Q: What does r2SCAN+rVV10 give for an In2LuTl3Se6(10-1) slab (C2/m)?
A: The surface formation energy is 0.40 J/m^2.

Task: estimate the r2SCAN with HSE06 band edges result for an arsenic substitutional on oxygen in HZO (P21) (site 2a at 0.43 0.14 0.37) (remark: further charges may be stable).
Answer: trap level E_t − E_v (+/3+) 2.51 eV, trap depth E_c − E_t (+/3+) 3.20 eV, trap level E_t − E_v (0/+) 3.12 eV, trap depth E_c − E_t (0/+) 2.59 eV, trap level E_t − E_v (−/0) 3.28 eV and trap depth E_c − E_t (−/0) 2.43 eV

Task: estimate the r2SCAN result for NbBa3NaO6 (R-3c) (at 600 K).
Answer: median mean free path of heat carriers 18 nm, median heat-carrier speed 2.5 km s⁻¹ and τ_median of heat-conducting phonons 7.0 ps

Q: What does r2SCAN+rVV10 with HSE06 band edges give for a fluorine substitutional on selenium in Ge2SeS (Pmc21) (in the growth that favours it most)?
A: The ΔE_f(q = +1) with the Fermi energy at the VBM is 0.43 eV, the ΔE_f(q = 0) with the Fermi energy at the VBM is 1.52 eV and the ΔE_f(q = -1) with the Fermi energy at the VBM is 2.40 eV.

Task: estimate the MS0 result for Mn2SrSb2 (P-3m1) (remark: not the ground state; doubtful: it relaxed to a cell whose proportions differ from the given one's by over 8%).
Answer: atomic volume 28.8 Å³ per atom

Q: What does r2SCAN give for Sm3OsO7 (Cmcm)?
A: The K_0 is 148 GPa.

Q: What does r2SCAN+U give for AcCoO3 (Ibam)?
A: The calculated minimum direct band gap is 1.66 eV.

Task: estimate the r2SCAN result for Ca3OsO6 (P21/c).
Answer: hull distance 0.0 meV/atom, energy of cohesion 5.65 eV per atom, theoretical density 5.30 g cm⁻³ and spin-orbit-corrected formation energy per atom -2.512 eV per atom